DFT results

We ran r2SCAN+rVV10 on Ba6PN2I3 in C2/m and found that its minimum barium–nitrogen bond distance d_min is 2.81 angstrom, its minimum barium–phosphorus bond distance d_min is 3.13 angstrom and its minimum barium–iodine bond distance d_min is 3.50 angstrom.
We ran r2SCAN on BaMgPt2Zn in I-4m2 and found that its principal component of the electric field gradient at the barium site is 6.39 ×10²¹ V/m², its quadrupole asymmetry parameter for barium is 0.00, its magnitude of the Ba quadrupole coupling constant is 36.4 MHz, its highest Ba NQR frequency is 18.2 MHz, its principal component of the electric field gradient at the magnesium site is 0.63 ×10²¹ V/m² and its quadrupole asymmetry parameter for magnesium is 0.00.
We ran r2SCAN on Pd12PtAu3 in P4/mmm (remark: metallic, and in good metals electrons carry most of the heat) and found that its B/G ratio is 3.67, its speed of longitudinal sound waves is 4.22 km/s, its vt is 1.89 km/s, its average sound speed v_avg is 2.13 km/s, its characteristic Debye temperature Θ is 254 K and its κ_min is 0.72 W m-1 K-1.
We ran r2SCAN on In11Sn in P6/mmm and found that its electronic DOS at the Fermi energy is 0.46 per eV per atom.